Simulation summary

Pb2Hg2Te3Se (Fmm2) by HSE06 → computed energy gap 0.53 eV
Bi6SiTe10 (R-3m) by r2SCAN+rVV10 → ab-plane hole mass 0.44 mₑ, m_h* (∥ c) 2.0 mₑ